Calculated properties

Q: What does r²SCAN give for tetragonal Al(N3)3 (I-4, tetragonal)?
A: The volume per atom is 21.4 Å³/atom.

Task: estimate the r²SCAN result for tetragonal Sc4HfN4 (I4/m, tetragonal).
Answer: plasma frequency ωp 3.37 eV, vF,rms 4.70 ×10⁵ m/s, bulk resistivity × electron mean free path 21.7 ×10⁻¹⁶ Ω m², smallest intraband plasma frequency 2.69 eV, plasma frequency along the direction where it is highest 3.66 eV and product of resistivity and electron mean free path along the most favourable axis 19.8 ×10⁻¹⁶ Ω m²

Q: What does r²SCAN give for tetragonal V2NbCu3 (P4/mmm, tetragonal)?
A: The average DOS within approximately ±0.2 eV of the Fermi level is 0.942 states/eV per atom, the shear modulus (VRH average) is 64.69 GPa, the E_Hill is 173.3 GPa, the elastic constant C11 is 271.7 GPa, the elastic constant C12 is 115.6 GPa and the elastic constant C13 is 147.6 GPa.

Q: What does r²SCAN give for orthorhombic Er(SeO3)Cl (Pnma, orthorhombic) (absolute temperature 600 K)?
A: The lattice thermal conductivity κL of an individual 100 nm crystallite along the a axis is 0.60 W/(m K), the lattice thermal conductivity κL of an individual 100 nm crystallite along the b axis is 1.7 W/(m K) and the phonon thermal conductivity in the c direction inside one 100 nm grain is 1.1 W/(m K).

Q: What does PET-MAD-S 1.6 (machine-learned potential) give for monoclinic SnZn3TeSe3 (Pm, monoclinic) (remark: without LO-TO splitting)?
A: The ω_max(Γ) is 225 cm^-1.

Q: What does r²SCAN give for hexagonal BaAg2 (P6/mmm, hexagonal)?
A: The Ep,mid/Ep,max of the three principal plasma energies is 1, the fraction of incident solar radiation absorbed by a flat surface is 42 %, the localised surface plasmon Q factor (−ε1/ε2) for 1064 nm light is 0.18, the reflectivity at 1064 nm is 56 % and the polarization contrast in reflectance at 1064 nm is 6 points.

Task: estimate the r²SCAN result for orthorhombic SrCa2Au2 (Cmc21, orthorhombic).
Answer: free-carrier plasma energy without interband screening 2.85 eV, lowest bare plasma energy over all polarisations 2.74 eV, localised surface plasmon Q factor (−ε1/ε2) for 633 nm light 1.1, total solar absorptance of an opaque surface 34 % and visible light transmittance of a 10 nm film 49 %

Task: estimate the r²SCAN result for monoclinic NaPu(PO4)2 (C2/m, monoclinic).
Answer: absolute local spin moment on Pu including SOC 2.64 μB and net μ_spin (SOC) 2.85 μB per formula unit